DFT results

## Cu2HgSnSe2Te2 in Fmm2
DFT-LDA results
N(E) within ~0.2 eV of EF: 0.098 states/eV per atom

## IrCuZnGa in F-43m
DFT (r2SCAN) results
density of states at the Fermi level: 0.37 per eV per atom

## HfO2 in Pca2_1, O-site Si, at (0.13, 0.43, 0.36), Wyckoff 4a
r²SCAN with HSE06 band edges results
remark: further charges may be stable
number of unpaired electrons in the +4 charge state: 0.00
number of unpaired electrons in the +2 charge state: 0.00
number of unpaired electrons in the +1 charge state: 1
number of unpaired electrons in the 0 charge state: 0.00
number of unpaired electrons in the -2 charge state: 0.00

## Cu2SiS3 in Cmc21, at 300 K
DFT (r2SCAN) results
median mean free path (MFP) of heat-conducting phonons: 210 nm
median group velocity of heat-carrying phonons: 2.8 km/s
median lifetime of the phonons responsible for heat conduction: 70 ps

## CsBa2SnS4Cl in P2_1/c
DFT (r2SCAN) results
atomisation energy per atom: 4.16 eV/atom

## KBaGdMo3O12 in C2
r²SCAN+U results
incompressibility: 60 GPa

## cubic Ir(100) on top of cubic TiIr3(100), coincidence cell 2
r²SCAN+rVV10 results
ideal work of separation: 7.66 J m-2
shortest distance across the interface: 2.72 Å
work function difference (Ir minus TiIr3): 0.557 eV

## CaTe2O5 in P2_1/c, H interstitial
hybrid DFT (HSE06) results
trap level Et − Ev (1-/1+): 3.41 eV
trap depth Ec − Et (1-/1+): 1.30 eV

## CsK2Mg2F7 in I4/mmm
DFT (r2SCAN) results
theoretical energy gap: 7.49 eV

## V6RuGe in Pm-3
DFT (r2SCAN) results
theoretical energy gap: 0.00 eV

## ThRe4P2 in Cmmm
DFT (r2SCAN) results
reflectance (λ = 450 nm): 56 %
reflectance (λ = 550 nm): 52 %
reflectance (λ = 633 nm): 52 %
reflectance (λ = 650 nm): 52 %

## La4BiAs2Se in P2/m
r²SCAN+rVV10 results
modulus of rigidity (G): 39.2 GPa
elastic modulus: 98.4 GPa
Poisson ratio: 0.26
ρ: 6.69 g/cm^3
bulk modulus of elasticity: 67.1 GPa
universal anisotropy index A^U: 1.2

## Al2B3N4As in Imm2
DFT (PBEsol) results
elastic Debye temperature θD: 998.9 K

## W2TiO6 in P-6m2
r²SCAN+rVV10 results
ρ: 8.150 g/cm^3
average distance from each atom to its closest neighbor: 2.017 Å
a: 2.825 Å
cell length c: 15.08 Å
⟨dNN⟩ (O site, 3-fold coordination): 2.017 Å

## La2PSb in R-3m
HISS results
theoretical energy gap: 0.00 eV

## Mg(HSeO3)2 in P2_1/c
DFT (r2SCAN) results
frequency of the strongest IR mode: 2948 cm-1
intensity of the strongest infrared line: 4214 km/mol
IR intensity summed over all modes: 10457 km/mol
ωLO,max: 3045 cm-1

## VNi in P4/mmm
hybrid DFT (HSE06) results
frequency of the lowest Γ-point optical mode (negative values denote imaginary frequencies): 193.7 cm-1

## Lu2Ti4O11 in C2/c, Lu antisite on the Ti site, Wyckoff site 8f, x = 0.03, y = 0.48, z = 0.4, optimal growth conditions for forming this defect
r²SCAN with HSE06 band edges results
remark: further charges may be stable
ΔHf (EF = E_VBM + Eg/2): 1.16 eV

## ZrTa2NbB4 in Pmm2
DFT (r2SCAN) results
zirconium electric field gradient (Vzz): -2.30 ×10²¹ V/m²
(Vxx − Vyy)/Vzz at the Zr site: 0.45
absolute value of eQV_zz/h at the zirconium nucleus: 9.77 MHz
highest NQR transition frequency for Zr: 2.83 MHz
niobium electric field gradient (Vzz): 3.88 ×10²¹ V/m²
(Vxx − Vyy)/Vzz at the Nb site: 0.17

## hexagonal GaN, complex formed by Ga-site Be and Ga-site Li
hybrid DFT (HSE06) results
remark: the host may rearrange around Be_Ga–Li_Ga(+1)
binding energy (EF at the VBM, positive means attraction): 1.27 eV

## CdBeS2(110) slab in Pmc2_1, outermost layer CdBeS, subsurface S
DFT (r2SCAN) results
E_surf: 0.40 J m-2

## PdSn3 in Cmce, Pd 3d core level, reference: palladium, in space group 225
DFT (r2SCAN) results
core-level binding energy referenced to the Fermi level: 336.89 eV
BE shift: 1.81 eV
core-level binding energy shift due to initial-state effects: 1.17 eV
final-state contribution to the core-level shift: 0.65 eV

## BaVI4 in P2/m
DFT-LDA results
largest local spin magnetic moment μ_spin: 2.512 μB

## BaPt3 in R-3m
DFT (r2SCAN) results
ρab (phonon-limited, 300 K): 8.910 uOhm cm
c-axis electron-phonon resistivity at 300 K: 142.4 uOhm cm
electron-phonon coupling strength λ: 0.341
mean free path le of conduction electrons at 300 K: 11.45 nm